Formula	Symmetry	Theory	Remark	Result
RhCo	R3̄m	r²SCAN	-	total spin moment per formula unit 0.00 μB
1T-VTe₂	P3̄m1	r²SCAN	other calculations of this phase find no net moment	magnetic moment 1.24 μB/formula unit
(C₄H₈O₂)(C₂I₄)	P1̄	r²SCAN+D4	-	total magnetic moment 0.00 μB/formula unit
Rh₈CoNi	P2/m	OFR2	another spin order may be lower	net moment 2.95 μB/formula unit
BaGdF₅	C2/c	GGA-PBE	-	total magnetic moment per formula unit 0.00 μB
ScZrSiP	Pmmn	r²SCAN	-	total spin moment 0.00 μB/formula unit
Co₂Ni₃Al₂	C2/m	HSE06	doubtful: the cells may be in different spin or electronic states, so their differences needn't come from the stated change; another spin order may be lower	total spin moment per formula unit 4.63 μB
MnTiTeO₆	P3̄1c	r²SCAN+U	-	total spin moment 0.00 μB per formula unit
H₂As₄O₂S₃	P1	r²SCAN+D4	-	total magnetic moment 0.00 μB per formula unit
CoRh₃	Imm2	r²SCAN	-	total magnetic moment 3.66 μB per formula unit
Sc4CoPt3	Pmmm	r²SCAN	-	total magnetic moment 0.00 μB/formula unit
ScMoN2	Pnma	r²SCAN	-	net moment per formula unit 0.00 μB
ScCoAs	P21/m	r²SCAN	-	net magnetic moment 0.9 μB/formula unit
Os₂FeSn	Fm3̄m	WC	-	magnetic moment per formula unit 3.79 μB
Pb2ZrS4	I4/mmm	r²SCAN+rVV10	-	total spin moment 0.00 μB/formula unit
HfTa₅C₄	C2/m	r²SCAN	-	magnetic moment per formula unit 0.00 μB
Ag₂Hg₂PdF₁₈	P3̄	r²SCAN+rVV10	-	total magnetic moment per formula unit 0.00 μB
NaCl-type TmBi	-	r²SCAN	4f moments left out	total spin moment 0.00 μB per formula unit
BiUSe₄	C2/m	r²SCAN+rVV10	-	total magnetic moment 0.00 μB per formula unit
RbLi(NO₃)₂	R3̄	r²SCAN	-	total spin moment 0.00 μB per formula unit
Al₂Se₃	P2₁/m	r²SCAN+rVV10	-	magnetic moment 0.00 μB/formula unit
NaMoCl₆	R3̄	sX-LDA	another spin order may be lower	total spin moment per formula unit 1.00 μB
MoO₂	Fm3̄m	HSE06	-	total magnetic moment per formula unit 2.00 μB
MnInF6	R-3m	optB88-vdW	another spin order may be lower	magnetic moment 2.32 μB/formula unit
SrCdHf₂N₄	R3̄m	r²SCAN+rVV10	-	net magnetic moment 0.00 μB/formula unit
Mg₂CoO₃	P3̄m1	HSE06	another spin order may be lower	magnetic moment 3.0 μB/formula unit
Ce3GaO	Pm-3m	PBEsol+SOC	another spin order may be lower	net moment per formula unit 1.21 μB
GeWO₄	P2₁/c	r²SCAN	-	net moment m per formula unit 0.00 Bohr magnetons
RhAs2	P21/c	r²SCAN	-	magnetic moment 0.00 μB/formula unit
MgCrO4	P3121	GGA-PBE	-	net magnetic moment 0.00 μB/formula unit
Cu₂MgSn₃S₈	R3̄m	r²SCAN+rVV10	-	net moment per formula unit 0.00 μB
U2CoS5	C2/c	MS-PBEl	-	magnetic moment 5.00 μB/formula unit